Simulation summary

formula & symmetry & system & method & remark & result & experiment \\
\hline
monoclinic MoO2 (100)/ScAlN2 (100) [wurtzite (11-20)] & - & - & r2SCAN+rVV10 & - & minimum interfacial distance 2.05 angstrom; dipole potential step across the interface 2.12 eV & - \\
KTl2NiBr6 & P21/c & - & r2SCAN+U+rVV10 & - & average partial charge on potassium by Bader partitioning 0.83 e; average partial charge on thallium by Bader partitioning 0.77 e; average partial charge on nickel by Bader partitioning 1.04 e; average partial charge on bromine by Bader partitioning -0.57 e & - \\
Ag (100)/SrRuO3 (010) & - & - & r2SCAN+rVV10 & - & work of separation 1.72 J m⁻²; minimum interfacial distance 2.28 angstrom; contact potential across the interface -0.43 eV & - \\
Mg2ZnIrO6 & R3 & - & r2SCAN shifted to the HSE06 gap & - & theoretical absorption onset relative to the band gap 0.16 eV; photon energy at which the direct absorption coefficient reaches 10 μm⁻¹ 2.20 eV; direct absorption coefficient at 589 nm 4.3 per μm; limiting efficiency of a 0.5-micrometre-thick solar cell based on the direct absorption spectrum 20.3 % & - \\
Sr5Ca6La & Immm & - & DFT-r2SCAN & - & largest local spin moment inside an integration sphere 0.91 μ_B & - \\
ZnGeS3 & R-3 & - & DFT-HSE06 & - & theoretical minimum direct band gap 2.111 eV; hole effective mass (harmonic mean over directions) 0.465 m_e & - \\
Ca5TiSn4(BO3)10 & P-1 & - & DFT-r2SCAN & - & 11 component of the elastic stiffness tensor in Voigt notation 287 GPa; 12 component of the elastic stiffness tensor in Voigt notation 67.3 GPa; 13 component of the elastic stiffness tensor in Voigt notation 107 GPa; 22 component of the elastic stiffness tensor in Voigt notation 172 GPa; 23 component of the elastic stiffness tensor in Voigt notation 101 GPa; 33 component of the elastic stiffness tensor in Voigt notation 219 GPa & - \\
Eu2FeH6 & Fm-3m & - & DFT-r2SCAN & - & arithmetic mean of the phonon frequencies 756 cm^-1; T_D derived from the average phonon frequency 1450 K; largest phonon DOS gap 508 cm^-1; zero-point energy correction 140.5 meV/atom; heat capacity per unit mass at constant volume and 298 K 0.287 J/g·K & - \\
Ti2Sn2SSe7 & Cm & - & r2SCAN-L & - & electronic density of states near the Fermi level (within about 0.4 eV) 0.297 states/eV per atom & - \\
TlTmS2 & R-3m & - & r2SCAN+rVV10 & - & shear modulus 32.1 GPa; Young's modulus of elasticity 80.6 GPa; Poisson ratio 0.26; crystal density 7.29 g/cm³; B 55.4 GPa; universal elastic anisotropy (A_U) 0.62 & - \\
Ba2MgSeO6 & Fm-3m & - & DFT-PBEsol & - & average volume per atom 12 Å³/atom & - \\
PtCu2Ga & P4/mmm & - & DFT-r2SCAN & doubtful: differences from other cells or methods may come from unequal k-meshes, smearings or other settings & min. optical phonon freq. at Γ (imag. as negative) 110.8 cm^-1 & - \\
RhCu5Au2 & I4/mmm & - & DFT-r2SCAN & - & shear modulus 49.0 GPa; Young's modulus of elasticity 134 GPa; Poisson ratio 0.37; crystal density 12.7 g/cm³; B 170 GPa; universal elastic anisotropy (A_U) 3.1 & - \\
chalcopyrite-type zinc tin phosphide & - & electrons in the conduction band & r2SCAN with spin–orbit coupling & - & peak thermoelectric power factor per relaxation time at room temperature 23 ×10¹⁰ W/(m K² s); peak thermoelectric power factor per relaxation time at 600 K 73 ×10¹⁰ W/(m K² s); peak thermoelectric power factor per relaxation time at 900 K 130 ×10¹⁰ W/(m K² s) & - \\
Sn substituting for Ga at the Pt(001)/GaAs(001) interface & - & 1.56×10¹⁴ atoms/cm² & DFT-HSE06 & a lone dopant may differ; an idealized interface; the same calculation in r2SCAN failed its lab check on Si and Ge & n-type Schottky barrier height 1.02 eV; hole barrier height 0.33 eV & - \\
Tl3Mg2VF9 & P-3m1 & - & r2SCAN+U & - & saturation magnetisation μ_0M_s 0.17 T & - \\
Ba2Sr4Bi3O2 & I4/mmm & - & r2SCAN+rVV10 & - & intensity reflection coefficient at 450 nm 31 %; intensity reflection coefficient at 550 nm 23 %; intensity reflection coefficient at 633 nm 19 %; intensity reflection coefficient at 650 nm 18 % & - \\
tin monosulfide & P63/mmc & external pressure of 1.5 GPa & DFT-PBEsol & - & theoretical band gap 0.0 eV & SnS (orthorhombic, Pnma) at ambient pressure: band gap = 1.1 eV (approximate) \\
Bi2PuO4Te & P4/mmm & - & DFT-r2SCAN & - & N(E_F) including spin-orbit coupling 0.27 per eV per atom & - \\
ZnBe3Se4 & P-43m & - & DFT-r2SCAN & - & E_form -0.9 eV per atom & - \\
Mn2C & Pnnm & - & DFT-r2SCAN & - & average interband dielectric loss factor ε″ over the 800–2500 nm band 18 & - \\
RbLuGeSe3 & P21/m & - & r2SCAN+rVV10 & - & electron effective mass m_n* (density of states) 1.4 m_e; conduction band effective density of states N_c at room temperature 4.3e+19 per cm³; spacing of the two lowest CBs 0.84 eV; hole mass 0.91 m_e; m_dh* 3.4 m_e; valence band effective density of states N_v at room temperature 1.6e+20 per cm³ & - \\
a-Si18.9La14.8Zr4.2O49.7N12.4 & - & - & r2SCAN+rVV10 & a learned potential made the glass & harmonic specific heat at 500 K 0.538 J/g·K; harmonic specific heat at 600 K 0.563 J/g·K & - \\
BaBiCuSe3 & P21/m & - & r2SCAN+rVV10 & - & 44 component of the elastic stiffness tensor in Voigt notation 20.3 GPa; 55 component of the elastic stiffness tensor in Voigt notation 19.5 GPa; 66 component of the elastic stiffness tensor in Voigt notation 40.8 GPa; 15 component of the elastic stiffness tensor in Voigt notation -3.2 GPa; 25 component of the elastic stiffness tensor in Voigt notation -2.6 GPa; 35 component of the elastic stiffness tensor in Voigt notation 0.5 GPa & - \\
Ge2TiCl8 & C2/m & - & rVV10 & doubtful & hole effective mass (harmonic mean over directions) 0.698 m_e & - \\
Nb6VW & Amm2 & - & DFT-r2SCAN & - & largest local spin moment inside an integration sphere 1.61 μ_B & - \\
HfTe3 & P21/m & V substituting for Hf, 1 in 8 & DFT-HSE06 & doubtful & total spin moment per cell 0.697 μ_B & - \\
IrPd2Sn4 & R-3m & - & DFT-r2SCAN & - & 11 component of the elastic stiffness tensor in Voigt notation 157 GPa; 12 component of the elastic stiffness tensor in Voigt notation 104 GPa; 13 component of the elastic stiffness tensor in Voigt notation 76.5 GPa; 33 component of the elastic stiffness tensor in Voigt notation 187 GPa; 44 component of the elastic stiffness tensor in Voigt notation 48.4 GPa; 14 component of the elastic stiffness tensor in Voigt notation 3.3 GPa & - \\
BaCa2PdO5 & Immm & - & DFT-r2SCAN & - & lightness (L*) 47; a* value 5; CIELAB yellow-blue coordinate b* -8; CIELAB chroma C* 10 & - \\
Ru3AgNi2 & P3m1 & - & DFT-HSE06 & doubtful & min. optical phonon freq. at Γ (imag. as negative) 38.21 cm^-1 & - \\
Bi2P4O13 & C2/c & - & DFT-r2SCAN & without LO-TO splitting & highest optical phonon frequency at Γ 1263 cm^-1 & - \\
C17H14O4 & P-1 & - & r2SCAN+rVV10 & - & per-atom electron population of the occupied C(2p) states 2.7; occupied C 2p band centre relative to the VBM -5.53 eV; per-atom electron population of the occupied H(1s) states 0.7; occupied H 1s band centre relative to the VBM -6.24 eV; per-atom electron population of the occupied O(2p) states 4.3; occupied O 2p band centre relative to the VBM -4.86 eV & - \\